In4Al2NSb2As3 (Pm, No. 6) by r²SCAN+D4 (remark: doubtful: it includes the strain energy of another functional's geometry) -> mixing energy relative to In4Al2NSb5 and In4Al2NAs5 in the Pm structure 21.32 meV per atom